DFT results

* SrMg3SiN4 (I41/a), Va_Mg, 16f site at (0.02, 0.41, 0.56): HSE charge-state transition level (-/2-) referenced to the VBM 0.98 eV, charge-state transition level (-/2-) under the CBM 2.78 eV
* magnesium metasilicate ilmenite: r²SCAN basal-plane hole effective mass 6.4 m₀, c-axis hole mass m_h,c 2.4 m₀
* La2TiZnAs2O2 (P-4m2), uniaxial [100] strain of -0.75%: HSE density of states N(E) averaged over approximately E_F ± 0.2 eV 0.348 states/eV per atom, total energy per atom referenced to zero strain 0.447 meV/atom, uniaxial stress (+ tensile, − compressive) -0.985 GPa
* RbLaUS4 (Imma): r²SCAN+rVV10 n-type DOS effective mass 4.8 m₀, effective conduction band density of states (300 K) 2.7e+20 cm⁻³, energy of the next same-spin conduction band above the lowest conduction band 0.00 eV, m_h* 4.0 m₀, effective hole mass for density of states calculations 5.3 m₀, VB effective density of states at room temperature 3.1e+20 cm⁻³
* AlOF (aluminium oxyfluoride) (Pmmn): r²SCAN formation enthalpy -3.49 eV/atom
* Pt3Pb2Se2 (Cmcm): r²SCAN Fermi-level density of states g(E_F) in the presence of SOC 0.20 per eV per atom
* beta-CeZnPO, T/K = 300: r²SCAN a-axis κ_ph within one 100 nm crystallite 5.0 W/(m·K), b-axis lattice thermal conductivity of a single 100 nm grain 5.0 W/(m·K), intragranular κ_lat along the c axis (grain size 100 nm) 2.5 W/(m·K)
* CoNb2N3 (P-62m), double counting: fixed, bands: pbesol, kelvin: 600: PBEsol+DMFT at 600 K with a fixed double counting spectral weight on magnetic ions normalised to the total at the poorer edge of the DMFT energy gap, assigned 0 if there is no gap or a broad band sets it 0.00 %
* NiPtF6 (R-3), (10-14) surface, ending in half a plane of F over half a plane of F and NiPtF2, from the bulk band edges: r²SCAN+U E_vac − E_CBM 6.43 eV
* YTiIr2Al (I-4m2): r²SCAN volume-normalized absorption cross section of a small nanosphere in water (400–700 nm) 13 μm²/μm³, volume-normalized absorption cross section of a small nanosphere in water (700–1350 nm) 6.3 μm²/μm³
* TlInGeCl6 (P312): r²SCAN+rVV10 calculated smallest direct gap 3.31 eV, calculated band gap with SOC 2.82 eV
* Ti3Pt5 on SiGe(110): r²SCAN specific interface energy γ_i 0.39 J/m2